Simulation summary

formula & symmetry & method & result \\
\hline
FeOF & Pnma & r2SCAN+U & cell volume 144.4 Å³; number of atoms in the cell 12 \\
InGeSe & R-3m & r2SCAN+rVV10 & unit-cell volume (hexagonal axes) 491.8 Å³; number of atoms in the cell 18 \\